According to r²SCAN, Ba₃CaPb₂O₆ (P-3m1) has a volume of the unit cell of 234.8 Å³ and a number of formula units Z of 1.
At the PBE+U level, MnZrSiO₅ (P-1) shows a volume of the unit cell (16 atoms) of 214.6 Å³ and a volume per atom of 13.41 Å³.
According to SevenNet-l3i5 (machine-learned potential), tetragonal tungsten trioxide (P4/nmm) has a volume of the unit cell of 115.7 Å³ and a number of formula units Z of 2.
According to GGA-PBE, CdZnTe₂ (P3m1) has a volume of the unit cell of 131.5 Å³ and a number of formula units Z of 1.
According to r²SCAN, Y₅Rh₂Te₂ (Cmce) has a volume of the unit cell (36 atoms) of 941.8 Å³.
According to GGA-PBEsol, BeGeF₄ (Pmn2₁) has a volume of the unit cell of 164.9 Å³, a number of atoms in the cell of 12 and a volume per atom of 13.74 Å³.
At the MACE-MPA-0 (machine-learned potential) level, ZrNbMoN₃ (P2₁/m) (remark: doubtful: it relaxed to a cell whose proportions differ from the given one's by over 8%) shows a volume of the unit cell of 134.3 Å³ and a number of formula units Z of 2.
According to GGA-PBEsol, In2B2As3Bi (Fmm2) has a volume of the unit cell (Z = 4) of 702.0 Å³.